First-principles data

When TlYNbO$_{2}$ (space group No. 8) is calculated with r²SCAN, the net moment per formula unit is 0.00 μB.
We ran r2SCAN+rVV10 on CuAu-ordered silver indium selenide (space group No. 115) and found that its net moment per formula unit is 0.00 μB.